First-principles data

r2SCAN gives NbPdSi (001) in Pnma (Nb termination above Si) an outward displacement of the outermost Nb atoms relative to the slab centre of -0.19 angstrom.
r2SCAN+rVV10 gives Ba₂LaSe₃ in P-3m1 (remark: metallic, and in good metals electrons carry most of the heat) a K/G of 1.79, a longitudinal wave speed c_L of 4.03 km/s, a shear-wave speed c_s of 2.28 km/s, an average sound velocity of 2.53 km/s, a Debye temperature T_D of 236 K and a minimum lattice thermal conductivity κ_min of 0.47 W/m·K.
HSE06 gives Ca₆S₅ in C2/m a clamped-ion dielectric permittivity ε(∞) of 6.05, a refractive index (RI) of 2.46, a birefringence Δn of 0.019, a sub-bandgap reflectance of 0.178 and a high-frequency polarizability α_∞ of 40.7 Å³ per formula unit.
r2SCAN+U gives Mn2ScO4 in Imma a K_0 of 147 GPa.
r2SCAN+rVV10 predicts that Sn₂GeS₄ in P2₁/c has a germanium electric field gradient (V_zz) of -3.84 ×10²¹ V/m², a η of the EFG at Ge of 0.28, an absolute value of eQV_zz/h at the germanium nucleus of 18.2 MHz and a highest ν_NQR(Ge) of 3.01 MHz.
r2SCAN gives Mn2NiPt8 in C2/m a magnetic moment at the Ni site of 1.05 μ_B.
r2SCAN with HSE06 band edges predicts that substitutional N on the O site in CaTe₃O₈ in C2/c (site 8f at 0.1 0.09 0.41, in the growth that favours it most) has a formation energy (charge +2, Fermi level at VBM) of 2.51 eV, a formation energy (charge 0, Fermi level at VBM) of 4.22 eV and a formation energy (charge -1, Fermi level at VBM) of 5.53 eV.
SOGGA predicts that RhNiCu₂Al₄ in Imm2 has a N(E) within ~0.4 eV of E_F of 0.318 states/eV per atom.
r2SCAN predicts that Pd₆In₂B in Fm-3m has a formation energy of -0.53 eV per atom.
r2SCAN+rVV10 gives Bi₂Ta₃Se₆ in P6₃/mcm a Fermi-level density of states g(E_F) in the presence of SOC of 0.35 per eV per atom.
MACE-MPA-0 (machine-learned potential) gives Sr2SeH2 in P-3m1 a K_0 of 43 GPa.
PBEsol gives Pb2ZrTiO6 in Fm-3m (remark: doubtful) an average electron effective mass of 0.71 m_0.
r2SCAN predicts that pentamagnesium digallide (001) in C2/c (4.5 Å film) has a workfunction of 3.66 eV.
r2SCAN+rVV10 predicts that LaTe3 in Cmcm has a number of electrons in occupied 5d states per La atom of 2.0, a number of electrons in occupied 4f states per La atom of 0.2, a mean energy of the filled lanthanum 4f states measured from the Fermi level of -1.41 eV, a number of electrons in occupied 5s states per Te atom of 1.8, a mean energy of the filled tellurium 5s states measured from the Fermi level of -10.87 eV and a number of electrons in occupied 5p states per Te atom of 4.2.
HSE06 predicts that the (001) surface of Hg2SnSe4 in I-4 (ending in half a plane of Hg over 2 Se, from the bulk band edges) has a surface electron affinity (EA) of 4.88 eV.
r2SCAN gives Pd3Ag4Bi in I4/mmm a mean atoms-in-molecules (AIM) basin volume for Pd of 17.3 Å^3, a mean atoms-in-molecules (AIM) basin volume for Ag of 16.7 Å^3 and a mean atoms-in-molecules (AIM) basin volume for Bi of 21.9 Å^3.